Nb$_4$Hf (C2/m) by r2SCAN => average nearest-neighbor distance at the 14-coordinate Hf site 3.098 Å